Simulation summary

Q: What does r²SCAN+rVV10 with HSE06 band edges give for the tetragonal MgSiAs$_2$(101)/monoclinic Ga$_2$O$_3$(100) interface, fit 2?
A: The valence-band edge of MgSiAs$_2$ above that of Ga$_2$O$_3$ is 3.46 eV and the conduction-band edge of MgSiAs$_2$ above that of Ga$_2$O$_3$ is 1.05 eV.

Q: What does HSE06+SOC give for free carriers (electrons) in AgAuGa$_2$Te$_4$ (I-4, #82)?
A: The maximum S²σ/τ at 300 K is 0.91 ×10¹⁰ W/(m K² s), the maximum S²σ/τ at 600 K is 3.4 ×10¹⁰ W/(m K² s) and the maximum S²σ/τ at 900 K is 10 ×10¹⁰ W/(m K² s).

Task: estimate the r2SCAN result for B$_3$LaMgO$_7$ (Cmme, #67).
Answer: rms atomic displacement of lanthanum per Cartesian direction at 0 K 0.033 Å, rms atomic displacement of magnesium per Cartesian direction at 0 K 0.047 Å, rms atomic displacement of boron per Cartesian direction at 0 K 0.049 Å and rms atomic displacement of oxygen per Cartesian direction at 0 K 0.049 Å

Q: What does r2SCAN give for Mg replacing Ca in CaZn (P6$_3$/mmc, #194) (doped with 25% magnesium)?
A: The electronic density of states near the Fermi level (within about 0.4 eV) is 0.580 states/eV per atom.

Q: What does r²SCAN+SOC give for free carriers (electrons) in CCaFKO$_3$ (P-6m2, #187)?
A: The maximum S²σ/τ at 300 K is 3.3 ×10¹⁰ W/(m K² s), the maximum S²σ/τ at 600 K is 9.2 ×10¹⁰ W/(m K² s) and the maximum S²σ/τ at 900 K is 17 ×10¹⁰ W/(m K² s).

Task: estimate the r²SCAN+rVV10 result for Ba$_2$NSbZn (P2$_1$/m, #11).
Answer: shear modulus 25.2 GPa, tensile modulus 63.8 GPa, Poisson ratio (ν) 0.26, density 5.59 g/cc, bulk modulus of elasticity 44.4 GPa and universal elastic anisotropy (A$_U$) 0.27

Task: estimate the r2SCAN result for β-O$_5$PV.
Answer: electron effective mass along c 5.1 m₀, electron mass parallel to the b-axis 6.2 m₀ and m$_e$* along a 6.4 m₀

Q: What does r2SCAN give for Mg$_2$N$_3$Ta (C2/m, #12)?
A: The total magnetic moment per atom is 0.0 μ_B/atom.

Q: What does r2SCAN give for As$_2$FeHf$_3$Sc$_3$ (P-62m, #189)?
A: The mean atomic volume is 20 Å³ per atom.

Task: estimate the r²SCAN+rVV10 result for B6H10 (Cmc21).
Answer: elastic modulus c$_{44}$ 6.3 GPa, elastic modulus c$_{55}$ 2.5 GPa and elastic modulus c$_{66}$ 3.5 GPa

Q: What does r2SCAN give for AmKO$_4$P (Pnma, #62)?
A: The total magnetic moment per atom is 0.0 μ_B/atom.

Task: estimate the PBEsol result for Mn$_3$Rh (Pm-3m, #221) (+0.75% equibiaxial strain in (001)) (remark: doubtful).
Answer: lowest q = 0 optical phonon frequency ν$_{opt}$ (minus sign if imaginary) 155.9 cm⁻¹

Q: What does r2SCAN give for N substituting for P in Sc6P2Te3S (P-1) (1 in 6)?
A: The energy of substitution is 0.6 eV.

Q: What does r2SCAN give for InZrTe (P4/nmm)?
A: The absorption cross section per unit volume of a small sphere in water from 400 to 700 nm is 10 μm²/μm³ and the absorption cross section per unit volume of a small sphere in water from 700 to 1350 nm is 8.5 μm²/μm³.

Task: estimate the PBEsol result for FeMn$_4$Ni$_4$Pt (P4mm, #99) (-0.8% equibiaxial strain in (001)).
Answer: unit cell dimension a 2.870 Å, lattice parameter c 14.62 Å, density 9.728 g/cc, mean nearest-neighbour distance 2.476 Å, shortest bond length from Pt to its first coordination sphere 2.559 Å and longest Pt–X distance (X = first-shell neighbor) 3.065 Å

Q: What does r2SCAN give for the (102) surface of PtSe (P42/mmc) (ending in half a plane of Pt over PtSe2)?
A: The direction-averaged surface stress (tensile positive) is 0.1 N/m.